Calculated properties

Q: What does LDA give for NiAlO2 (R-3m)?
A: The net moment per formula unit is 0.00 μB.

Task: estimate the HSEsol result for Mg11InSe8S4 (P1).
Answer: magnetic moment per formula unit 0.00 μB

Q: What does HSE06 give for FeTeBr (R3m) (remark: not the ground state)?
A: The total magnetic moment is 1.00 μB per formula unit.

Q: What does r2SCAN give for ScHfCuAl3 (R-3m) (remark: the magnetic order is undecided)?
A: The total magnetic moment is 0.83 μB per formula unit.

Q: What does r2SCAN+rVV10 give for TlSbPo2 (P6_3/mmc)?
A: The net moment is 0.00 μB per formula unit.

Q: What does r2SCAN give for CuPdF5 (Immm)?
A: The magnetic moment is 0.00 μB per formula unit.

Task: estimate the r2SCAN result for LiSnMoF6 (Cm).
Answer: net moment 0.00 μB/formula unit

Task: estimate the r2SCAN result for Ti2FeB6 (P6/mmm).
Answer: net moment per formula unit 2.00 μB

Q: What does r2SCAN give for EuPdPt (Cmcm)?
A: The net moment is 6.98 μB/formula unit.

Task: estimate the PBEsol result for tetragonal diiron arsenide (P4/nmm) (remark: other calculations of this phase find no net moment).
Answer: total spin moment 3.31 μB/formula unit

Q: What does PBEsol give for AgCd7 (P-6m2)?
A: The magnetic moment is 0.00 μB per formula unit.

Q: What does PBEsol give for Fe2CoNi (P4/mmm)?
A: The total magnetic moment is 6.47 μB per formula unit.

Task: estimate the HSEsol result for NaGeSi12C12H9 (P1).
Answer: total magnetic moment per formula unit 0.00 μB

Q: What does PBEsol give for CeGaO3 (cerium gallate) (R-3c) (remark: other calculations of this phase find no net moment)?
A: The total magnetic moment per formula unit is 1.0 μB.

Task: estimate the r2SCAN result for Mg2PdPt (Fm-3m).
Answer: total spin moment 0.00 μB/formula unit

Q: What does PBE+U give for LiSrVO4 (Cmcm)?
A: The magnetic moment per formula unit is 0.00 μB.